DFT results

| Formula | Symmetry | Theory | Remark | Result |
|---|---|---|---|---|
| MgNiF4 | Cmmm | PBEsol | - | unit cell volume 131.2 Å³; number of formula units Z 2 |
| Mg2LaTaO6 | C2/m | PBEsol | - | unit cell volume (20 atoms) 267.1 Å³; volume per atom 13.35 Å³ |
| Li3BaMg | I4mm | r2SCAN | - | unit cell volume (10 atoms) 315.2 Å³ |
| Na3ICl2 | C2/c | PBEsol | - | unit cell volume (24 atoms) 614.3 Å³ |
| Ga7Sn3 | C2/m | BEEF-vdW | - | unit cell volume 455.3 Å³; number of atoms in the cell 20; volume per atom 22.76 Å³ |
| KSr2Ca3 | P4/mmm | PET-MAD-S 1.6 (machine-learned potential) | - | unit cell volume (Z = 1) 306.3 Å³; volume per atom 51.05 Å³ |
| CoCu2Al3 | P-3m1 | MACE-MPA-0 (machine-learned potential) | - | unit cell volume (6 atoms) 75.08 Å³; volume per atom 12.51 Å³ |
| Ba4InSi | P-1 | r2SCAN | - | unit cell volume 517.2 Å³; number of atoms in the cell 12 |
| Sr2Mn2CuAs2O2 | I-4m2 | r2SCAN | - | unit cell volume 306.4 Å³; number of formula units Z 2; volume per atom 17.02 Å³ |
| Hg4STeSe2 | Cm | Stillinger-Weber (force field) | - | unit cell volume 457.8 Å³; number of formula units Z 2; volume per atom 28.61 Å³ |
| AgCrTe4 | P2/m | r²SCAN+rVV10 | - | unit cell volume 165.6 Å³; number of atoms in the cell 6 |
| KPbIrH6 | P3m1 | PET-OMat-S (machine-learned potential) | doubtful: it relaxed to a cell whose proportions differ from the given one's by over 8% | unit cell volume (9 atoms) 136.3 Å³ |